First-principles data

When Sr<sub>5</sub>Mn<sub>5</sub>O<sub>13</sub> in P4/m is calculated with r2SCAN+U, the net magnetic moment is 0.00 μB per formula unit.